[rVV10] rhombohedral Se2Zr [R3m, #160]: volume of the conventional unit cell (hexagonal axes) = 233.6 Å³, number of formula units Z = 3, volume per atom = 25.96 Å³
[r2SCAN] monoclinic As2Mg4O9 [P21/c, #14]: volume of the conventional unit cell (60 atoms) = 715.8 Å³